Simulation summary

SmCoSi in P4/nmm, at 3 GPa; PBEsol+DMFT; maximum long-time d-shell magnetic moment in the paramagnetic phase: 0.189 Bohr magnetons; maximum short-time (τ = 0) d-shell moment: 1.385 Bohr magnetons; mass enhancement m*/m: 1.205
Cr3 Fe1 Nb2 in No. 166, Ti_Nb, 1 in 8; PBEsol+DMFT; maximum long-time d-shell magnetic moment in the paramagnetic phase: 0.788 Bohr magnetons; maximum short-time (τ = 0) d-shell moment: 2.020 Bohr magnetons
B31 nickel monosilicide; PBEsol+DMFT; maximum long-time d-shell magnetic moment in the paramagnetic phase: 0.031 Bohr magnetons; maximum short-time (τ = 0) d-shell moment: 0.972 Bohr magnetons; mass enhancement m*/m: 1.105
Al1 Mo1 Ni1 W1 in No. 216; PBEsol+DMFT; maximum long-time d-shell magnetic moment in the paramagnetic phase: 0.141 Bohr magnetons; maximum short-time (τ = 0) d-shell moment: 1.660 Bohr magnetons; mass enhancement m*/m: 1.209